Calculations on silver(111) on dinickel silicide (101) with r2SCAN+rVV10 yield a work of separation of 2.48 J/m², a work of adhesion (at most twice the metal's surface energy) of 2.48 J/m², a contact angle of 0 degrees and a spacing of 1.91 Å. Calculations on orthorhombic ordered Sn0.5Ge0.5S [Pmc21, #26] with r2SCANh yield a calculated least direct gap of 2.02 eV, a calculated band gap with spin-orbit coupling of 1.61 eV, a density of 4.48 g/cm³ and an energy above competing phases of 47 meV/atom. With r²SCAN, we obtain for monoclinic CrPtGa [Cm, #8] a net spin moment (with spin-orbit coupling) of 0.15 μB per formula unit. With r²SCAN, we obtain for orthorhombic YSc5In6 [Immm, #71] a states at the Fermi level of 0.56 per eV per atom. Calculations on cubic MgLuScIn [F-43m, #216] with PBEsol yield an elastic constant C44 of 66.24 GPa, a Drude plasma energy (mean over directions) of 3.048 eV, a resistivity times mean free path, ρλ (mean over directions) of 18.68 10⁻¹⁶ Ω m² and a Poisson's ratio (Hill average) of 0.286. Calculations on a-Zr0.36Hf0.26Nb0.23Al0.15O2.04 with r2SCAN+rVV10 (remark: a learned potential made the glass) yield a mean Born charge (Al) of 3.15 e, a mean Born charge (Hf) of 5.12 e, a mean Born charge (Nb) of 5.89 e, a mean Born charge (O) of -2.45 e and a mean Born charge (Zr) of 5.13 e. With r²SCAN, we obtain for monoclinic BaSnO2 [P21/c, #14] a volume of 19.8 Å³ per atom. With r²SCAN, we obtain for monoclinic Sr8PdPt2 [C2/m, #12] a field gradient Vzz (Pd) of -4.08 ×10²¹ V/m², a field gradient's asymmetry (Pd) of 0.13, a quadrupole coupling size (Pd) of 65.1 MHz and a highest NQR line (Pd) of 19.5 MHz. With r2SCAN+U, we obtain for triclinic Li2Mn5O10 [P-1, #2] an energy of formation of -1.99 eV per atom. Calculations on rhombohedral GaRhO3(10-14) surface [R-3, #148] (top layer O, then 2 O, from the bulk band edges) with r²SCAN yield a surface ionization energy of 6.43 eV. Calculations on hexagonal MgAgIn [P-62m, #189] with r²SCAN yield a permittivity at 633 nm (ε1) of -19 and a permittivity at 633 nm (ε2) of 28. Calculations on tetragonal Ag2CuPTe4 [I-4, #82] with PET-MAD-S 1.6 (machine-learned potential) yield a volume of 28.7 Å³ per atom. With r2SCAN+rVV10, we obtain for HgGa2Cl8 [C2/m] a mean Bader charge (Hg) of 0.97 e, a mean Bader charge (Ga) of 1.64 e and a mean Bader charge (Cl) of -0.53 e. Calculations on La-site Zr in a-O0.6La0.2Al0.2 with HSE06 (remark: this method missed its lab check; a learned potential made the glass) yield a standard deviation over sites of the vertical level above valence band (charge 0 to +1) of 0.37 eV and a standard deviation over sites of the vertical level above valence band (charge -1 to 0) of 0.76 eV. With r²SCAN, we obtain for Li2Ba2US5 [C2/m] (at 600 K) a median speed (heat carriers along the worst direction) of 1.2 km/s and a median lifetime (heat carriers along the worst direction) of 8.9 ps. With r²SCAN, we obtain for monoclinic LaPd2H3 [Cc, #9] a nearest neighbours (Pd–H) of 1.77 Å and a nearest neighbours (La–H) of 2.63 Å.